[r2SCAN] rhombohedral cadmium uranate: calculated band-gap energy = 2.26 eV